HSE06 predicts that Zr4ZnInN2 (#187) has a conventional cell volume of 134.4 Å³ and a number of formula units Z of 1.

PET-OMat-S (machine-learned potential) gives L12 Pt3Cd a volume of the conventional unit cell of 65.91 Å³ and a number of formula units Z of 1.

SevenNet-0 (machine-learned potential) gives Sc2PSe (#166) a cell volume (hexagonal axes) of 238.4 Å³ and a number of formula units Z of 3.

r2SCAN+SOC gives MgSn2 (#189) a unit cell volume (6 atoms) of 150.0 Å³ and a volume per atom of 24.99 Å³.